Ge2AsNCl2 [Pc, No. 7] / rev-vdW-DF2 / volume of the unit cell 288.0 Å³ / number of formula units Z 2
AuKTe [P63/mmc, No. 194] / r2SCAN+rVV10 / volume of the unit cell (6 atoms) 182.0 Å³
disilver sulfide [P212121, No. 19] / r2SCANh / volume of the unit cell (12 atoms) 220.3 Å³
Ta2RuPt [I4/mmm] / MACE-MPA-0 (machine-learned potential) / volume of the unit cell (8 atoms) 130.7 Å³